Calculated properties

Y2MgSe4 spinel, zirconium at the yttrium position, growth conditions most conducive to defect formation by r²SCAN+rVV10 with HSE06 band edges (remark: further charges may be stable) -> energy of defect formation with the Fermi level at the gap centre -0.30 eV
In3AlSb4 (P-43m, #215), antimony vacancy, growth conditions most conducive to defect formation by r²SCAN+rVV10 with HSE06 band edges (remark: further charges may be stable) -> energy of defect formation with the Fermi level at the gap centre 2.48 eV
thortveitite (scandium pyrosilicate) (C2/m, #12), phosphorus at the silicon position, growth conditions most conducive to defect formation by r²SCAN with HSE06 band edges -> energy of defect formation with the Fermi level at the gap centre -0.34 eV